Formula; Symmetry; Method; MLIP-relaxed volume (no DFT relaxation) [Å^3/atom]; MLIP formation energy (MLIP-relaxed structure, no DFT relaxation) [eV atom⁻¹]; ΔE_MLIP vs. competing phases (MLIP-relaxed, not DFT-relaxed) [meV per atom]
RbMgScS₃; Cmcm, No. 63; a learned potential, on a structure that the potential relaxed and DFT didn't; 24.17; -1.846; 72